CaNpRh5P2 [P4/mmm, no. 123]
functional: r²SCAN
⟨q_Bader⟩(Ca): 1.43 e
⟨q_Bader⟩(Np): 1.44 e
⟨q_Bader⟩(Rh): -0.46 e
⟨q_Bader⟩(P): -0.27 e

Ba2InGa3Al4(001) slab [P-4m2, no. 115], top layer half a layer of Ba, then Ga
functional: r²SCAN
work function: 2.4 eV